Simulation summary

Calculations on interstitial U in K2UO4 [I4/mmm] with r2SCAN with HSE06 band edges (remark: further charges may be stable) yield a transition level ε(0/+2) measured from the VBM of 2.43 eV and a transition level ε(0/+2) measured down from the CBM of 1.49 eV.
With HSE, we obtain for fluorine substituting for sulfur (F_S) in Bi2In4S9 [P-3c1, no. 165] (site 12g at 0.03 0.38 0.92) (remark: further charges may be stable) a transition level ε(−1/+1) measured from the VBM of 1.87 eV and a transition level ε(−1/+1) measured down from the CBM of 0.08 eV.
Calculations on antisite calcium on the germanium sublattice (Ca_Ge) in CaGe2O5 [Pbam, no. 55] (site 4h at 0.11 0.65 0.5) with HSE (remark: further charges may be stable) yield a transition level ε(−1/0) measured from the VBM of 1.55 eV, a transition level ε(−1/0) measured down from the CBM of 3.32 eV, a transition level ε(−2/−1) measured from the VBM of 1.97 eV and a transition level ε(−2/−1) measured down from the CBM of 2.91 eV.
Calculations on hydrogen substituting for oxygen (H_O) in bixbyite diindium trioxide [Ia-3, no. 206] with HSE (remark: further charges may be stable) yield a transition level ε(0/+1) measured from the VBM of 2.57 eV and a transition level ε(0/+1) measured down from the CBM of 0.03 eV.
With r²SCAN, we obtain for the aluminum vacancy paired with magnesium substituting for aluminum (V_Al–Mg_Al) in theta-aluminum(III) oxide (remark: Mg_Al–v_Al(-3) may not be converged; Mg_Al–v_Al can rearrange into a lower defect) a transition level ε(−3/−2) measured from the VBM of 1.43 eV.
With r2SCAN with HSE06 band edges, we obtain for the calcium vacancy (V_Ca) in pyroxene CaZnGe2O6 (remark: further charges may be stable) a transition level ε(−2/−1) measured from the VBM of 1.52 eV and a transition level ε(−2/−1) measured down from the CBM of 2.98 eV.
With DD-RSH-CAM, we obtain for chlorine substituting for sulfur (Cl_S) in Au3SbS3 [R3c, no. 161] a transition level ε(0/+1) measured from the VBM of 1.25 eV, a transition level ε(0/+1) measured down from the CBM of 0.83 eV, a transition level ε(−1/0) measured from the VBM of 1.79 eV and a transition level ε(−1/0) measured down from the CBM of 0.29 eV.
With HSE, we obtain for the nitrogen vacancy paired with magnesium substituting for aluminum (V_N–Mg_Al) in w-aluminium nitride a transition level ε(+1/+2) measured from the VBM of 1.21 eV, a transition level ε(+1/+2) measured down from the CBM of 4.39 eV, a transition level ε(0/+1) measured from the VBM of 1.47 eV, a transition level ε(0/+1) measured down from the CBM of 4.13 eV, a transition level ε(−1/0) measured from the VBM of 4.85 eV and a transition level ε(−1/0) measured down from the CBM of 0.75 eV.
With r2SCAN+rVV10 with HSE06 band edges, we obtain for hydrogen at an interstitial site (H_i) in Ba2In5P5 [Pnma, no. 62] (remark: further charges may be stable) a transition level ε(−1/+1) measured from the VBM of 0.11 eV and a transition level ε(−1/+1) measured down from the CBM of 0.75 eV.
Calculations on magnesium substituting for indium (Mg_In) in BaIn2Se4 [Fddd, no. 70] (site 32h at 0.09 0.3 0.25) with HSE (remark: further charges may be stable) yield a transition level ε(−1/0) measured from the VBM of 0.30 eV and a transition level ε(−1/0) measured down from the CBM of 2.37 eV.
With HSE, we obtain for a native oxygen interstitial (O_i) in M-LiTa3O8 a transition level ε(0/+1) measured from the VBM of 1.88 eV, a transition level ε(0/+1) measured down from the CBM of 3.10 eV, a transition level ε(−2/0) measured from the VBM of 2.53 eV and a transition level ε(−2/0) measured down from the CBM of 2.45 eV.
With r2SCAN with HSE06 band edges, we obtain for nickel substituting for lithium (Ni_Li) in Li7TaO6 [R3, no. 146] (site 9b at 0.02 0.73 0.56) a transition level ε(−1/0) measured from the VBM of 4.45 eV and a transition level ε(−1/0) measured down from the CBM of 1.65 eV.
With DD-RSH-CAM, we obtain for interstitial Ge in post-perovskite MgGeO3 [Cmcm] (remark: further charges may be stable) a transition level ε(+2/+4) measured from the VBM of 3.50 eV, a transition level ε(+2/+4) measured down from the CBM of 2.74 eV, a transition level ε(0/+2) measured from the VBM of 5.03 eV and a transition level ε(0/+2) measured down from the CBM of 1.21 eV.
With HSE, we obtain for carbon substituting for nitrogen (C_N) in SrMg2N2 [P-3m1, no. 164] a transition level ε(+1/+2) measured from the VBM of 0.62 eV, a transition level ε(+1/+2) measured down from the CBM of 2.29 eV, a transition level ε(0/+1) measured from the VBM of 0.65 eV, a transition level ε(0/+1) measured down from the CBM of 2.26 eV, a transition level ε(−1/0) measured from the VBM of 1.33 eV and a transition level ε(−1/0) measured down from the CBM of 1.58 eV.
With r2SCAN+rVV10 with HSE06 band edges, we obtain for a native strontium interstitial (Sr_i) in Sr6SeS5 [C2/m, no. 12] (remark: further charges may be stable) a transition level ε(+1/+2) measured from the VBM of 3.08 eV and a transition level ε(+1/+2) measured down from the CBM of 0.28 eV.
Calculations on Al on Mg's site in Mg2CdSe3 [Cc] (site 4a at 0 0.08 0) with r2SCAN+rVV10 with HSE06 band edges yield a transition level ε(0/+1) measured from the VBM of 2.84 eV and a transition level ε(0/+1) measured down from the CBM of 0.05 eV.
Calculations on nitrogen substituting for sulfur (N_S) in Na6MgS4 [P63mc, no. 186] (site 2b at 1/3 2/3 0.06) with r2SCAN with HSE06 band edges yield a transition level ε(0/+2) measured from the VBM of 1.17 eV, a transition level ε(0/+2) measured down from the CBM of 2.39 eV, a transition level ε(−1/0) measured from the VBM of 2.29 eV and a transition level ε(−1/0) measured down from the CBM of 1.27 eV.
Calculations on hydrogen at an interstitial site (H_i) in La4Zr3O12 [P1, no. 1] with r2SCAN with HSE06 band edges yield a transition level ε(−1/+1) measured from the VBM of 3.34 eV and a transition level ε(−1/+1) measured down from the CBM of 2.13 eV.
Calculations on the oxygen vacancy paired with phosphorus substituting for silicon (V_O–P_Si) in quartz (silicon(IV) oxide) [P3221, no. 154] with PBE0 (remark: the host may rearrange around P_Si–v_O(+2)) yield a transition level ε(+1/+2) measured from the VBM of 1.60 eV.
With HSE, we obtain for titanium substituting for vanadium (Ti_V) in TlVO(SO4)2 [P212121, no. 19] (remark: further charges may be stable) a transition level ε(−1/+1) measured from the VBM of 1.22 eV and a transition level ε(−1/+1) measured down from the CBM of 1.49 eV.
Calculations on chromium substituting for nickel (Cr_Ni) in La2MgNiO6 [R-3, no. 148] with HSE yield a transition level ε(+1/+2) measured from the VBM of 0.17 eV, a transition level ε(+1/+2) measured down from the CBM of 2.50 eV, a transition level ε(0/+1) measured from the VBM of 0.86 eV, a transition level ε(0/+1) measured down from the CBM of 1.81 eV, a transition level ε(−1/0) measured from the VBM of 2.19 eV and a transition level ε(−1/0) measured down from the CBM of 0.48 eV.
Calculations on Pb on Bi's site in BiNbO4 [P-1] (site 2i at 0.27 0.12 0.63) with r2SCAN with HSE06 band edges yield a transition level ε(−1/+1) measured from the VBM of 0.96 eV and a transition level ε(−1/+1) measured down from the CBM of 2.89 eV.
Calculations on the oxygen vacancy (V_O) in palladium(II) iodate [Pbca, no. 61] (site 8c at 0.18 -0.01 0.45) with DD-RSH-CAM yield a transition level ε(−1/0) measured from the VBM of 2.81 eV and a transition level ε(−1/0) measured down from the CBM of 1.50 eV.
Calculations on the oxygen vacancy (V_O) in magnesium disulfate [P-1, no. 2] (site 2i at 0.22 0.52 0.86) with r2SCAN with HSE06 band edges (remark: From another starting structure this defect rearranged the whole cell, so a lower form exists, its energies are upper limits, and its levels may be wrong) yield a transition level ε(+1/+2) measured from the VBM of 0.75 eV, a transition level ε(+1/+2) measured down from the CBM of 7.11 eV, a transition level ε(0/+1) measured from the VBM of 1.47 eV, a transition level ε(0/+1) measured down from the CBM of 6.40 eV, a transition level ε(−1/0) measured from the VBM of 5.03 eV and a transition level ε(−1/0) measured down from the CBM of 2.83 eV.
Calculations on the titanium vacancy (V_Ti) in half-Heusler titanium cobalt antimonide with r2SCAN with HSE06 band edges yield a transition level ε(−3/−1) measured from the VBM of 0.95 eV, a transition level ε(−3/−1) measured down from the CBM of 0.46 eV, a transition level ε(−4/−3) measured from the VBM of 1.03 eV and a transition level ε(−4/−3) measured down from the CBM of 0.38 eV.
With HSE, we obtain for strontium substituting for silver (Sr_Ag) in AgScSe2 [P-3m1, no. 164] a transition level ε(0/+1) measured from the VBM of 1.50 eV and a transition level ε(0/+1) measured down from the CBM of 0.02 eV.
Calculations on strontium substituting for hafnium paired with fluorine substituting for oxygen (Sr_Hf–F_O) in baddeleyite-type hafnium(IV) oxide with PBE0 (remark: at or just beyond a band edge in HSE06) yield a transition level ε(−2/−1) measured from the VBM of 6.16 eV and a transition level ε(−2/−1) measured down from the CBM of 0.29 eV.
Calculations on the cadmium vacancy (V_Cd) in defect chalcopyrite CdAl2Te4 [I-4, no. 82] with r2SCAN+rVV10 with HSE06 band edges yield a transition level ε(−2/−1) measured from the VBM of 1.06 eV and a transition level ε(−2/−1) measured down from the CBM of 1.51 eV.
Calculations on interstitial H in ScPSe3S [P-1] with r2SCAN+rVV10 with HSE06 band edges yield a transition level ε(−1/+1) measured from the VBM of 1.30 eV and a transition level ε(−1/+1) measured down from the CBM of 0.70 eV.
Calculations on nickel substituting for tin (Ni_Sn) in rutile tin(IV) oxide [P42/mnm, no. 136] with r2SCAN with HSE06 band edges yield a transition level ε(−1/0) measured from the VBM of 1.99 eV, a transition level ε(−1/0) measured down from the CBM of 0.85 eV and a transition level ε(−2/−1) measured from the VBM of 2.55 eV.
With r2SCAN with HSE06 band edges, we obtain for C on N's site in ThNF [R-3m] a transition level ε(−1/0) measured from the VBM of 0.87 eV and a transition level ε(−1/0) measured down from the CBM of 2.42 eV.
Calculations on interstitial Y in Y4Al2O9 [P21/c] with DD-RSH-CAM (remark: further charges may be stable) yield a transition level ε(+2/+3) measured from the VBM of 6.22 eV, a transition level ε(+2/+3) measured down from the CBM of 1.54 eV, a transition level ε(+1/+2) measured from the VBM of 6.29 eV, a transition level ε(+1/+2) measured down from the CBM of 1.47 eV, a transition level ε(0/+1) measured from the VBM of 6.64 eV and a transition level ε(0/+1) measured down from the CBM of 1.12 eV.